DFT results

[HSE06 with spin–orbit coupling] AlSb/In0.0625Ga0.9375Sb interface, coherently strained to (110)-oriented InAs: ΔEc (In0.0625Ga0.9375Sb relative to AlSb) = -0.376 eV, ΔEv (AlSb relative to In0.0625Ga0.9375Sb) = -0.451 eV, calculated band gap of AlSb = 1.362 eV, calculated band gap of In0.0625Ga0.9375Sb = 0.534 eV
[HSE06 with spin–orbit coupling] Hg0.375Cd0.0625Mg0.5625S/Hg0.0625Cd0.9375S0.75Se0.25 interface, coherently strained to (001)-oriented InP: ΔEc (Hg0.0625Cd0.9375S0.75Se0.25 relative to Hg0.375Cd0.0625Mg0.5625S) = -0.252 eV, ΔEv (Hg0.375Cd0.0625Mg0.5625S relative to Hg0.0625Cd0.9375S0.75Se0.25) = -0.249 eV, calculated band gap of Hg0.375Cd0.0625Mg0.5625S = 2.219 eV, calculated band gap of Hg0.0625Cd0.9375S0.75Se0.25 = 1.718 eV
[a dielectric-dependent hybrid with spin–orbit coupling] β-Al0.25Ga1.75O3/β-Al1.5In0.5O3 interface, coherently strained to (−201)-oriented β-Al1.5In0.5O3: ΔEc (β-Al1.5In0.5O3 relative to β-Al0.25Ga1.75O3) = 0.842 eV, calculated band gap of β-Al0.25Ga1.75O3 = 5.207 eV, calculated band gap of β-Al1.5In0.5O3 = 6.111 eV
[HSE06 with spin–orbit coupling] AlAs0.375P0.625/In0.25Ga0.75P interface, coherently strained to (110)-oriented AlP: ΔEc (In0.25Ga0.75P relative to AlAs0.375P0.625) = 0.401 eV, ΔEv (AlAs0.375P0.625 relative to In0.25Ga0.75P) = -0.395 eV, calculated band gap of AlAs0.375P0.625 = 1.911 eV, calculated band gap of In0.25Ga0.75P = 1.916 eV
[HSE06 with spin–orbit coupling] InAs0.4375P0.5625/In0.8125Ga0.1875As on InP(001): ΔEc (In0.8125Ga0.1875As relative to InAs0.4375P0.5625) = -0.225 eV, ΔEv (InAs0.4375P0.5625 relative to In0.8125Ga0.1875As) = -0.250 eV, calculated band gap of InAs0.4375P0.5625 = 0.896 eV, calculated band gap of In0.8125Ga0.1875As = 0.421 eV
[a dielectric-dependent hybrid with spin–orbit coupling] BiInO3/LaLuO3 interface, coherently strained to (001)-oriented LaLuO3 (remark: this method failed a lab check: barrier for electrons): ΔEc (LaLuO3 relative to BiInO3) = 2.783 eV
[HSE06 with spin–orbit coupling] Ge/Si interface, coherently strained to (110)-oriented Si0.1875Ge0.8125: ΔEc (Si relative to Ge) = -0.431 eV, ΔEv (Ge relative to Si) = 0.662 eV, calculated band gap of Ge = 0.662 eV, calculated band gap of Si = 0.894 eV; vs experiment: the interface of Si with Ge: conduction band offset = 0.23 eV (in size, 298 K, n-Ge on p-Si heterojunction, capacitance-voltage), valence band offset = 0.81 eV (Ge's edge is the higher, (001) face, pseudomorphic, Ge strained to cubic Si, in situ XPS)
[HSE06 with spin–orbit coupling] In0.4375Al0.5625As/In0.75Al0.25As0.4375P0.5625 interface, coherently strained to (001)-oriented InP: ΔEc (In0.75Al0.25As0.4375P0.5625 relative to In0.4375Al0.5625As) = -0.184 eV, ΔEv (In0.4375Al0.5625As relative to In0.75Al0.25As0.4375P0.5625) = 0.071 eV, calculated band gap of In0.4375Al0.5625As = 1.528 eV, calculated band gap of In0.75Al0.25As0.4375P0.5625 = 1.415 eV
[HSE06 with spin–orbit coupling] Al0.375Ga0.625As/In0.125Al0.875As interface, coherently strained to (001)-oriented GaAs: ΔEc (In0.125Al0.875As relative to Al0.375Ga0.625As) = -0.165 eV, ΔEv (Al0.375Ga0.625As relative to In0.125Al0.875As) = 0.221 eV, calculated band gap of Al0.375Ga0.625As = 1.812 eV, calculated band gap of In0.125Al0.875As = 1.869 eV
[HSE06 with spin–orbit coupling] CdS0.6875Se0.0625Te0.25/Hg0.5625Cd0.4375Se interface, coherently strained to (001)-oriented GaSb: ΔEc (Hg0.5625Cd0.4375Se relative to CdS0.6875Se0.0625Te0.25) = -0.833 eV, ΔEv (CdS0.6875Se0.0625Te0.25 relative to Hg0.5625Cd0.4375Se) = -0.178 eV, calculated band gap of CdS0.6875Se0.0625Te0.25 = 1.412 eV, calculated band gap of Hg0.5625Cd0.4375Se = 0.401 eV
[HSE06 with spin–orbit coupling] AlAs/In0.25Ga0.75As0.6875P0.3125 interface, coherently strained to (110)-oriented GaAs: ΔEc (In0.25Ga0.75As0.6875P0.3125 relative to AlAs) = -0.139 eV, ΔEv (AlAs relative to In0.25Ga0.75As0.6875P0.3125) = -0.507 eV, calculated band gap of AlAs = 1.969 eV, calculated band gap of In0.25Ga0.75As0.6875P0.3125 = 1.323 eV
[HSE06 with spin–orbit coupling] In0.375Ga0.625As/Al0.0625Ga0.9375As interface, coherently strained to (001)-oriented GaAs: ΔEc (Al0.0625Ga0.9375As relative to In0.375Ga0.625As) = 0.362 eV, ΔEv (In0.375Ga0.625As relative to Al0.0625Ga0.9375As) = 0.188 eV, calculated band gap of In0.375Ga0.625As = 0.823 eV, calculated band gap of Al0.0625Ga0.9375As = 1.37 eV
[HSE06 with spin–orbit coupling] Al0.375Ga0.625Sb/InAs interface, coherently strained to (001)-oriented GaSb: ΔEc (InAs relative to Al0.375Ga0.625Sb) = -1.217 eV, ΔEv (Al0.375Ga0.625Sb relative to InAs) = 0.421 eV, calculated band gap of Al0.375Ga0.625Sb = 1.058 eV, calculated band gap of InAs = 0.263 eV
[HSE06 with spin–orbit coupling] GaAs0.375P0.5Sb0.125/GaAs0.5P0.5 interface, coherently strained to (001)-oriented AlP: ΔEc (GaAs0.5P0.5 relative to GaAs0.375P0.5Sb0.125) = 0.079 eV, ΔEv (GaAs0.375P0.5Sb0.125 relative to GaAs0.5P0.5) = 0.236 eV, calculated band gap of GaAs0.375P0.5Sb0.125 = 1.558 eV, calculated band gap of GaAs0.5P0.5 = 1.873 eV
[HSE06 with spin–orbit coupling] In0.6875Ga0.3125As/Al0.5Ga0.5As0.6875Sb0.3125 interface, coherently strained to (001)-oriented In0.25Ga0.75As: ΔEc (Al0.5Ga0.5As0.6875Sb0.3125 relative to In0.6875Ga0.3125As) = 0.989 eV, ΔEv (In0.6875Ga0.3125As relative to Al0.5Ga0.5As0.6875Sb0.3125) = 0.0118 eV, calculated band gap of In0.6875Ga0.3125As = 0.505 eV, calculated band gap of Al0.5Ga0.5As0.6875Sb0.3125 = 1.50 eV
[HSE06 with spin–orbit coupling] CdS0.125Se0.875/CdS0.4375Te0.5625 on ZnTe(001): ΔEc (CdS0.4375Te0.5625 relative to CdS0.125Se0.875) = 0.308 eV, ΔEv (CdS0.125Se0.875 relative to CdS0.4375Te0.5625) = -0.552 eV, calculated band gap of CdS0.125Se0.875 = 1.444 eV, calculated band gap of CdS0.4375Te0.5625 = 1.200 eV
[HSE06 with spin–orbit coupling] GaAs0.9375P0.0625/In0.25Al0.75P interface, coherently strained to (001)-oriented GaAs: ΔEc (In0.25Al0.75P relative to GaAs0.9375P0.0625) = -0.109 eV, ΔEv (GaAs0.9375P0.0625 relative to In0.25Al0.75P) = 0.804 eV, calculated band gap of GaAs0.9375P0.0625 = 1.354 eV, calculated band gap of In0.25Al0.75P = 2.049 eV
[HSE06 with spin–orbit coupling] In0.1875Ga0.8125P0.75Sb0.25/AlAs0.75Sb0.25 on GaAs(001): ΔEc (AlAs0.75Sb0.25 relative to In0.1875Ga0.8125P0.75Sb0.25) = -0.262 eV, ΔEv (In0.1875Ga0.8125P0.75Sb0.25 relative to AlAs0.75Sb0.25) = 0.187 eV, calculated band gap of In0.1875Ga0.8125P0.75Sb0.25 = 1.481 eV, calculated band gap of AlAs0.75Sb0.25 = 1.406 eV
[a dielectric-dependent hybrid with spin–orbit coupling] β-Al1.25In0.5Ga0.25O3/β-Al1.5In0.25Ga0.25O3 on β-Ga2O3(001): ΔEc (β-Al1.5In0.25Ga0.25O3 relative to β-Al1.25In0.5Ga0.25O3) = 0.467 eV, calculated band gap of β-Al1.25In0.5Ga0.25O3 = 5.597 eV, calculated band gap of β-Al1.5In0.25Ga0.25O3 = 6.210 eV
[HSE06 with spin–orbit coupling] GaAs/GaAs0.375P0.625 interface, coherently strained to (001)-oriented GaAs: ΔEc (GaAs0.375P0.625 relative to GaAs) = 0.215 eV, ΔEv (GaAs relative to GaAs0.375P0.625) = 0.162 eV, calculated band gap of GaAs = 1.30 eV, calculated band gap of GaAs0.375P0.625 = 1.68 eV
[HSE06 with spin–orbit coupling] Hg0.3125Mg0.6875S0.3125Te0.6875/Hg0.3125Mg0.6875S0.375Te0.625 interface, coherently strained to (001)-oriented Zn0.25Cd0.75Te: ΔEc (Hg0.3125Mg0.6875S0.375Te0.625 relative to Hg0.3125Mg0.6875S0.3125Te0.6875) = -0.239 eV, ΔEv (Hg0.3125Mg0.6875S0.3125Te0.6875 relative to Hg0.3125Mg0.6875S0.375Te0.625) = 0.241 eV, calculated band gap of Hg0.3125Mg0.6875S0.3125Te0.6875 = 1.55 eV, calculated band gap of Hg0.3125Mg0.6875S0.375Te0.625 = 1.55 eV
[HSE06 with spin–orbit coupling] In0.75Al0.25Sb/InAs0.4375Sb0.5625 interface, coherently strained to (001)-oriented In0.75Al0.25Sb (remark: a layer has next to no gap): ΔEc (InAs0.4375Sb0.5625 relative to In0.75Al0.25Sb) = -0.665 eV, ΔEv (In0.75Al0.25Sb relative to InAs0.4375Sb0.5625) = 0.018 eV, calculated band gap of In0.75Al0.25Sb = 0.529 eV, calculated band gap of InAs0.4375Sb0.5625 = -0.118 eV
[HSE06 with spin–orbit coupling] Al0.5625Ga0.4375As0.5625Sb0.4375/GaAs0.625Sb0.375 interface, coherently strained to (001)-oriented InP: ΔEc (GaAs0.625Sb0.375 relative to Al0.5625Ga0.4375As0.5625Sb0.4375) = -0.540 eV, ΔEv (Al0.5625Ga0.4375As0.5625Sb0.4375 relative to GaAs0.625Sb0.375) = -0.281 eV, calculated band gap of Al0.5625Ga0.4375As0.5625Sb0.4375 = 1.457 eV, calculated band gap of GaAs0.625Sb0.375 = 0.637 eV
[HSE06 with spin–orbit coupling] Hg0.1875Cd0.8125Se/InAs0.75Sb0.25 on GaSb(110) (remark: this method failed a lab check: barrier for electrons): ΔEc (InAs0.75Sb0.25 relative to Hg0.1875Cd0.8125Se) = -0.044 eV
[HSE06 with spin–orbit coupling] ZnSe0.3125Te0.6875/InP interface, coherently strained to (110)-oriented InP (remark: this method failed a lab check: barrier for electrons): ΔEc (InP relative to ZnSe0.3125Te0.6875) = -0.755 eV
[HSE06 with spin–orbit coupling] InP/Al0.5625Ga0.4375As0.625Sb0.375 interface, coherently strained to (110)-oriented InP: ΔEc (Al0.5625Ga0.4375As0.625Sb0.375 relative to InP) = 0.552 eV, ΔEv (InP relative to Al0.5625Ga0.4375As0.625Sb0.375) = -0.548 eV, calculated band gap of InP = 1.38 eV, calculated band gap of Al0.5625Ga0.4375As0.625Sb0.375 = 1.39 eV
[HSE06 with spin–orbit coupling] Hg0.375Mg0.625Te/Zn0.25Cd0.75Te interface, coherently strained to (001)-oriented Zn0.25Cd0.75Te: ΔEc (Zn0.25Cd0.75Te relative to Hg0.375Mg0.625Te) = 0.103 eV, ΔEv (Hg0.375Mg0.625Te relative to Zn0.25Cd0.75Te) = -0.180 eV, calculated band gap of Hg0.375Mg0.625Te = 1.452 eV, calculated band gap of Zn0.25Cd0.75Te = 1.375 eV
[HSE06 with spin–orbit coupling] CdS0.4375Se0.5625/CdS on InP(001): ΔEc (CdS relative to CdS0.4375Se0.5625) = 0.086 eV, ΔEv (CdS0.4375Se0.5625 relative to CdS) = 0.405 eV, calculated band gap of CdS0.4375Se0.5625 = 1.601 eV, calculated band gap of CdS = 2.092 eV
[a dielectric-dependent hybrid with spin–orbit coupling] KNbO3/PbZr0.25Hf0.75O3 interface, coherently strained to (001)-oriented KNbO3 (remark: this method failed a lab check: barrier for electrons): ΔEc (PbZr0.25Hf0.75O3 relative to KNbO3) = 0.764 eV
[a dielectric-dependent hybrid with spin–orbit coupling] LaAl0.75In0.25O3/Sr0.5Ca0.5Hf0.5Ti0.5O3 interface, coherently strained to (001)-oriented GdScO3 (remark: this method failed a lab check: barrier for electrons): ΔEc (Sr0.5Ca0.5Hf0.5Ti0.5O3 relative to LaAl0.75In0.25O3) = -1.673 eV
[a dielectric-dependent hybrid with spin–orbit coupling] Ba0.5Ca0.5Hf0.25Sn0.75O3/PbTiO3 interface, coherently strained to (001)-oriented Ba0.5Pb0.5TiO3 (remark: this method failed a lab check: barrier for electrons): ΔEc (PbTiO3 relative to Ba0.5Ca0.5Hf0.25Sn0.75O3) = -1.13 eV
[HSE06 with spin–orbit coupling] In0.9375Ga0.0625As0.6875Sb0.3125/In0.125Al0.875Sb interface, coherently strained to (001)-oriented InAs0.5625Sb0.4375 (remark: a layer has next to no gap): ΔEc (In0.125Al0.875Sb relative to In0.9375Ga0.0625As0.6875Sb0.3125) = 1.388 eV, ΔEv (In0.9375Ga0.0625As0.6875Sb0.3125 relative to In0.125Al0.875Sb) = 0.072 eV, calculated band gap of In0.9375Ga0.0625As0.6875Sb0.3125 = -0.099 eV, calculated band gap of In0.125Al0.875Sb = 1.361 eV